Calculations on C3 Ca3 S1 (space group #1) with r2SCAN yield a compression modulus of 67 GPa.
With r2SCAN+rVV10, we obtain for C$_{4}$H$_{4}$BrN$_{2}$O$_{3}$Rb (space group #14) a compression modulus of 17 GPa.
Calculations on O1 Sr1 (space group #194) with PET-OMAD-S (machine-learned potential) yield a compression modulus of 87 GPa. In the lab, O1 Sr1 (NaCl type, Fm-3m) shows a bulk modulus of 91 GPa (mean cation polyhedral modulus, equals crystal's by symmetry).
With r2SCAN+rVV10, we obtain for BaLaCuTe3 (space group Cmcm) a compression modulus of 38 GPa.